First-principles data

Q: What does DFT-r2SCAN give for AgPdO5As (C2/c, monoclinic)?
A: The permittivity at 633 nm (ε1) is 0.89 and the permittivity at 633 nm (ε2) is 6.7.

Q: What does DFT-r2SCAN give for Ti2Tl2O7 (C2/m, monoclinic)?
A: The theoretical least direct gap with spin-orbit coupling is 2.26 eV.

Q: What does MVS give for CsCl-type CoSi (Pm-3m) (-0.75% biaxial strain in the (001) plane)?
A: The density of states within about 0.2 eV of the Fermi level is 0.665 states/eV per atom, the mean Fermi velocity is 2.417 10⁵ m/s, the spin polarisation near the Fermi level is -68.96 % and the largest spin moment on one atom is 0.780 μB.

Task: estimate the r2SCAN with spin–orbit coupling result for Zr2TeS3 (C2/m) (remark: The undoped crystal's own electrons and holes change the coefficient by 10 μV/K or more up to 10¹⁹ per cm³ at 300 K, up to 10²⁰ at 600 K and up to 10²⁰ at 900 K, and the second set's often at heavier doping and lower temperature too. Those values hang on the gap, and on giving electrons and holes the same relaxation time. r2SCAN usually makes a gap too narrow. HSE06 gives these bands a gap of 0.39 eV).
Answer: undoped Seebeck coefficient with scattering by density of states (300 K) 223 μV/K, undoped Seebeck coefficient with scattering by density of states (600 K) 166 μV/K and undoped Seebeck coefficient with scattering by density of states (900 K) 136 μV/K

Task: estimate the DFT-PBEsol result for chalcopyrite GaCuS2 (-2% [110] uniaxial strain).
Answer: lowest optical phonon at the zone centre (negative if imaginary) 83.54 cm⁻¹

Task: estimate the DFT-r2SCAN result for Zn2Ni9Cr (P4/mmm, tetragonal).
Answer: absorption of a small sphere in water (400 to 700 nm) 13 μm²/μm³ and absorption of a small sphere in water (700 to 1350 nm) 2.7 μm²/μm³

Q: What does Boltzmann equation in r2SCAN, with Zn's mass set to 28 give for chalcopyrite ZnSiP2 (temperature: 300, grain: 20, mass of: Zn, mass: 28.0)?
A: The mean lattice thermal conductivity at 300 K by the Boltzmann equation in r2SCAN, with one element's mass changed is 49.11 W/(m K), the lattice thermal conductivity in its best direction at 300 K by the Boltzmann equation in r2SCAN, with one element's mass changed is 50.16 W/(m K), the lattice thermal conductivity in its worst direction at 300 K by the Boltzmann equation in r2SCAN, with one element's mass changed is 48.59 W/(m K), the ratio of the best direction's lattice thermal conductivity to the worst's at 300 K by the Boltzmann equation in r2SCAN, with one element's mass changed is 1.03, the mean lattice thermal conductivity with one isotope of each element at 300 K by the Boltzmann equation in r2SCAN, with one element's mass changed is 50.76 W/(m K) and the mean width of the phonons, as a share of their frequency, at 300 K by the Boltzmann equation in r2SCAN, with one element's mass changed is 0.45 %.

Q: What does DFT (LDA) give for BaSi2 (P6/mmm, hexagonal) (+1% [11-20] uniaxial strain)?
A: The lowest optical phonon at the zone centre (negative if imaginary) is -78.78 cm⁻¹.

Task: estimate the DFT-r2SCAN result for a (010)-oriented Ba3In2P4O16 surface (P21/c, monoclinic) (outermost layer 2 O, subsurface O).
Answer: surface energy 0.8 J/m²

Task: estimate the r2SCAN+rVV10 with HSE06 band edges result for Br_i in AuRbBr4 (P21/c, monoclinic).
Answer: unpaired electrons (charge +1) 0.00, unpaired electrons (charge 0) 1 and unpaired electrons (charge -1) 0.00

Task: estimate the r2SCAN with HSE06 band edges result for V_O in ErKO2 (R-3m, rhombohedral) (under the most favorable growth conditions for the defect) (remark: further charges may be stable).
Answer: formation energy with Fermi level in mid gap 1.10 eV

Q: What does DFT-r2SCAN give for Heusler GaTiCo2?
A: The electrons per atom (filled shells, Co 3d) is 7.9, the band centre from the Fermi level (filled shells, Co 3d) is -2.38 eV, the electrons per atom (filled shells, Ti 3d) is 3.0, the band centre from the Fermi level (filled shells, Ti 3d) is -2.54 eV, the electrons per atom (filled shells, Ga 4s) is 1.2 and the band centre from the Fermi level (filled shells, Ga 4s) is -7.87 eV.